Calculated properties

According to r2SCAN, Ni as an interstitial at the interface of SiO2 on Si(001), model with a dimer (1.69×10¹⁴ per cm²) (remark: another sort of site lies lower; energies inside the oxide are probably several eV too high; an idealized interface; this method failed its lab check) has a ΔE (interstitial in Si bulk minus main interface site) of 0.22 eV, a ΔE (main interface site → interfacial interstitial site) of 0.00 eV, a relative total energy with the impurity replacing an interfacial O atom, main interface site as zero of -0.27 eV, an E(interstitial in SiO2 bulk) − E(main interface site) of 3.05 eV and a site energy when replacing oxygen in the interior of SiO2, with the main interface site taken as zero of 1.86 eV.

According to HSE06, Se in place of Si at the interface of MoSi2(110) on Si(001) (1.12×10¹⁴ per cm²) (remark: an idealized interface; the same calculation in r2SCAN failed its lab check) has an energy of the substitutional solute deep inside the Si region, relative to the primary interface site of 2.30 eV, an energy at the substitutional site in the third Si atomic layer relative to the main interface site of 0.00 eV and a site energy when replacing silicon in the interior of MoSi2, with the main interface site taken as zero of 2.88 eV.

At the r2SCAN level, F as an interstitial at the interface of In0.5Al0.5As on InP(001) (1.43×10¹⁴ per cm²) shows an E(interstitial in InP bulk) − E(main interface site) of 0.59 eV, a ΔE (main interface site → interfacial interstitial site) of 0.00 eV and an E(interstitial in In0.5Al0.5As bulk) − E(main interface site) of 0.00 eV.

At the r2SCAN level, Ga in place of Ge at the interface of NiGe(001) on Ge(001) (1.03×10¹⁴ per cm²) (remark: the contact is strongly strained; an idealized interface; this method failed its lab check) shows an energy of the substitutional solute deep inside the Ge region, relative to the primary interface site of 0.55 eV, a substitutional impurity energy in the seventh atomic plane of germanium, referenced to the principal interface site of 0.51 eV, an energy at the substitutional site in the third Ge atomic layer relative to the main interface site of 0.30 eV, an energy difference ΔE for Ge-site substitution in the first Ge atomic layer, measured from the main interface site of 0.24 eV, an energy at the Ge site in the second atomic layer of NiGe relative to the main interface site of 0.00 eV and an energy on the Ge site in the third NiGe atomic layer relative to the main interface site of 0.11 eV.

At the HSE06 level, Mg replacing Al or Ga at the interface of Al0.25Ga0.75N grown on GaN(0001) (2.85×10¹⁴ atoms/cm²) shows a site energy when replacing gallium in the interior of GaN, with the main interface site taken as zero of 0.00 eV, an energy on the Ga site in the third GaN atomic layer relative to the main interface site of 0.00 eV, an E(Ga site, 1st atomic layer of GaN) − E(main interface site) of -0.01 eV and a site energy when replacing gallium in the interior of Al0.25Ga0.75N, with the main interface site taken as zero of 0.05 eV.